{"formula": "SrCa2Zn2Ga2", "sg": "R-3m", "xc": "PET-OMAD-S (machine-learned potential)", "single-crystal elastic constant C44 [GPa]": 24.42, "ν (Hill average)": 0.211, "v_L (polycrystal) [km/s]": 3.812, "isotropic aggregate V_S [km/s]": 2.306, "Θ_D (elastic) [K]": 260.1}
{"formula": "BeCdZn2S4", "sg": "R3m, no. 160", "case": "(0001)-plane biaxial strain: +3%", "xc": "DFT (r2SCAN)", "lowest zone-centre optic mode frequency (negative when imaginary) [cm⁻¹]": 44.16, "mean clamped-ion dielectric constant": 5.326, "directionally averaged long-wavelength refractive index": 2.308, "birefringence (n_e − n_o)": -0.001}